Simulation summary

Formula	Symmetry	System	Method	Remark	Result	experimental value
Cd3Hg2S6Zn	P1	-	HSE06 hybrid DFT	-	ρ_calc 5.598 g/cm^3; mean distance to the closest neighbouring atom 2.468 Å; unit-cell parameter a 6.717 Å; cell length b 7.126 Å; lattice constant c 7.128 Å; average distance between Cd and its 4 nearest neighbours 2.544 Å	-
Al6Cu3Pt	P3m1	-	r2SCAN meta-GGA	-	ρ_calc 6.072 g/cm^3; mean distance to the closest neighbouring atom 2.464 Å; unit-cell parameter a 4.157 Å; lattice constant c 10.01 Å; Pt-site bond length averaged over the 11 nearest neighbours 2.641 Å	-
A15 SiW3	-	-	r2SCAN meta-GGA	-	ρ_calc 16.22 g/cm^3; formation energy with respect to competing phases 64 meV per atom; E_coh per atom 7.20 eV atom⁻¹; density of states at the Fermi level 0.38 per eV per atom	density = 16.2 g/cm³ (X-ray)
IrSF	R-3m	-	r2SCAN+rVV10	-	ρ_calc 8.54 g/cm^3; formation energy with respect to competing phases 34 meV per atom; E_coh per atom 4.82 eV atom⁻¹	-
melt-quenched amorphous tin indium gallium oxide (In/(Sn+In+Ga) = 0.29, Ga/(Sn+In+Ga) = 0.08)	-	-	r2SCAN+rVV10	a learned potential made the glass	density d 6.64 g/cm^3	-
Br2ClTl	P1	-	r2SCAN+D3(BJ)	-	ρ_calc 5.287 g/cm^3; mean distance to the closest neighbouring atom 2.688 Å; unit-cell parameter a 6.659 Å; cell length b 6.744 Å; lattice constant c 6.824 Å; Tl-site bond length averaged over the 6 nearest neighbours 2.717 Å	-
Ca2GaN4Nb	I-4	-	r2SCAN meta-GGA	-	ρ_calc 4.23 g/cm^3; formation energy with respect to competing phases 119 meV per atom; E_coh per atom 5.18 eV atom⁻¹	-
Mn2Fe	Cmcm	-	r2SCAN meta-GGA	-	ρ_calc 6.77 g/cm^3	-
Cu2MoTaTi2	P4mm	1/1 SL	r2SCAN meta-GGA	-	ρ_calc 9.251 g/cm^3; mean distance to the closest neighbouring atom 2.650 Å; unit-cell parameter a 3.170 Å; lattice constant c 8.926 Å; average distance between Mo and its 14 nearest neighbours 2.909 Å; average distance between Ta and its 14 nearest neighbours 2.942 Å	-
Ge2Nb	P6222	-	r2SCAN meta-GGA	-	ρ_calc 8.15 g/cm^3; formation energy with respect to competing phases -35 meV per atom; E_coh per atom 5.05 eV atom⁻¹; density of states at the Fermi level 0.47 per eV per atom	density = 8.2 g/cm³ (CrSi2 type, x-ray density)
KCuGeP2	I-4m2	-	r2SCAN meta-GGA	-	ρ_calc 3.77 g/cm^3; formation energy with respect to competing phases 147 meV per atom; E_coh per atom 3.28 eV atom⁻¹; density of states at the Fermi level 0.32 per eV per atom	-
InRhRuTa	F-43m	-	r2SCAN meta-GGA	-	ρ_calc 12.9 g/cm^3	-
Br2Cl4CsRbTe	I-4m2	-	HSE06 hybrid DFT	-	ρ_calc 3.412 g/cm^3; mean distance to the closest neighbouring atom 2.861 Å; average distance between Cs and its 12 nearest neighbours 3.822 Å; average distance between Rb and its 12 nearest neighbours 3.822 Å	-
ZrTa2B6	P6/mmm	-	r2SCAN meta-GGA	-	ρ_calc 10.11 g/cm^3; formation energy with respect to competing phases 38 meV per atom; E_coh per atom 7.34 eV atom⁻¹; density of states at the Fermi level 0.24 per eV per atom	-